First-principles data

According to r2SCAN+rVV10, monoclinic C11H18O4 in P21, #4 has a mean C Bader volume of 8.1 Å3, a mean H Bader volume of 6.1 Å3 and a mean O Bader volume of 15.8 Å3. At the DFT-r2SCAN level, cubic TaNb2W in Fm-3m, #225 shows a mean Ta Bader volume of 17.5 Å3, a mean Nb Bader volume of 15.6 Å3 and a mean W Bader volume of 20.8 Å3. At the DFT-r2SCAN level, CaP in P-6m2 shows a mean Ca Bader volume of 14.5 Å3 and a mean P Bader volume of 34.1 Å3. At the r2SCAN+rVV10 level, hexagonal Sr6AlSb2 in P-62m, #189 shows a mean Sr Bader volume of 24.9 Å3, a mean Al Bader volume of 65.8 Å3 and a mean Sb Bader volume of 60.6 Å3. According to DFT-r2SCAN, tetragonal Na2PdIn8 in P4/mmm, #123 has a mean Na Bader volume of 9.1 Å3, a mean Pd Bader volume of 22.0 Å3 and a mean In Bader volume of 28.1 Å3. According to r2SCAN+rVV10, monoclinic Cs3La2PuTe6 in C2/m, #12 has a mean Cs Bader volume of 41.1 Å3, a mean La Bader volume of 24.0 Å3, a mean Pu Bader volume of 24.0 Å3 and a mean Te Bader volume of 51.7 Å3. According to DFT-r2SCAN, monoclinic GeO2 (germania) in C2/m, #12 has a mean Ge Bader volume of 6.1 Å3 and a mean O Bader volume of 11.6 Å3. At the r2SCAN+rVV10 level, Au3Sn2Bi2 in C2/m shows a mean Au Bader volume of 24.6 Å3, a mean Sn Bader volume of 23.1 Å3 and a mean Bi Bader volume of 29.2 Å3.